formula & space group & method & remark & highest optical phonon frequency at Γ [cm⁻¹] \\
\hline
orthorhombic Zr$_4$TiVN$_6$ & #38 & PET-OMat-S (machine-learned potential) & without LO-TO splitting & 669 \\